Simulation summary

Within r²SCAN+rVV10, P-4m2 HgCdTe2(100) [zincblende (110)] on F-43m ZnS(110) is found to have a work of separation of 0.27 J/m², a shortest distance across of 2.65 Å and an interface dipole of -0.41 eV.

Within r²SCAN+rVV10, trigonal AgBr₆PtRb (space group #149) is found to have an energy above hull of 98 meV/atom, a cohesive energy of 2.81 eV/atom, a density of 4.71 g/cm³ and a formation energy with spin-orbit coupling of -0.698 eV/atom.

Within r2SCAN meta-GGA, tetragonal Au₂CaSr₂ (space group #127) is found to have a states at the Fermi level per eV per atom of its element (Sr 4d) of 0.68, a states at the Fermi level per eV per atom of its element (Ca 3d) of 0.70 and a states at the Fermi level per eV per atom of its element (Au 5d) of 0.046.

A (100) slab of tetragonal AgMg₂Sn (space group #123) (outermost layer a half layer of Mg, subsurface AgSn) was studied in r2SCAN meta-GGA, where its surface energy equals 0.79 J/m2.

Within r²SCAN+rVV10, tetragonal Br₅FHfRb₂ (space group #107) is found to have a computed band gap of 3.47 eV.

Within r2SCAN meta-GGA, orthorhombic CaO₂Zn (space group #33) is found to have a net moment of 0.00 μB/atom.

Within r2SCAN meta-GGA, hexagonal Al₉CaMn (space group #194) is found to have a bulk modulus of 75 GPa.

SrNiTeO6 (space group P312) was studied in r²SCAN+U (remark: signs depend on the cell's orientation), where its piezoelectric stress coefficient (e14) equals -0.09 C/m² and its piezoelectric stress coefficient (e22) equals -0.36 C/m².